Task: estimate the PET-OMat-S (machine-learned potential) result for Hg2STe in P3m1.
Answer: unit-cell volume 127.6 Å³, number of formula units Z 1 and volume per atom 31.91 Å³

Q: What does PET-OMat-S (machine-learned potential) give for TiNi3 in R-3m?
A: The unit-cell volume (hexagonal axes, 36 atoms) is 420.0 Å³.